{"formula": "amorphous Zn46In26Si15Ga13 oxide", "xc": "r2SCAN+rVV10", "remark": "a learned potential made the glass; this method failed its lab check; its conductivities tend to be low", "Allen-Feldman thermal conductivity at 100 K [W/m·K]": 0.429, "Allen-Feldman thermal conductivity at 150 K [W/m·K]": 0.546, "Allen-Feldman thermal conductivity at 200 K [W/m·K]": 0.622, "Allen-Feldman thermal conductivity at 250 K [W/m·K]": 0.673, "Allen-Feldman thermal conductivity at 400 K [W/m·K]": 0.751, "Allen-Feldman thermal conductivity at 500 K [W/m·K]": 0.775}
{"formula": "Na2SrSe2", "sg": "P-3m1", "case": "biaxially strained by -1% in the (11-20) plane", "xc": "r2SCAN", "electron effective mass m* [m_e]": 0.25}
{"formula": "V4Ni2Pd", "sg": "Cmmm", "xc": "HSE06", "calculated bandgap [eV]": 0.00}
{"formula": "Ba3SiAs4", "sg": "Pnma", "xc": "r2SCAN+rVV10", "energy offset between the first and second valence bands [eV]": 0.00}
{"formula": "Rb2NaTiF6", "sg": "Immm", "xc": "r2SCAN+U shifted to the HSE06 gap", "long-wavelength refractive index": 1.47, "electronic dielectric constant": 2.17, "index of refraction at 589 nm": 1.48, "Δn(λ → ∞)": 0.007, "birefringence Δn at 589 nm": 0.007, "Abbe number Vd": 82}
{"formula": "ordered Rb0.4Li0.6I", "sg": "C2/m", "xc": "r2SCAN+rVV10", "nearest-neighbour bond length d(Li–I) [angstrom]": 2.72, "nearest-neighbour bond length d(Rb–I) [angstrom]": 3.65}
{"formula": "Fe2Co2SiGe", "sg": "Pmn21", "xc": "PET-OMat-S (machine-learned potential)", "incompressibility [GPa]": 169}
{"formula": "Y2BC", "sg": "C2/m", "xc": "r2SCAN+rVV10", "yttrium 4d occupation number per atom": 1.9, "normalized first moment of the occupied Y 4d projected density of states about EF [eV]": -2.27, "boron 2p occupation number per atom": 2.5, "carbon 2p occupation number per atom": 3.3, "normalized first moment of the occupied C 2p projected density of states about EF [eV]": -3.39}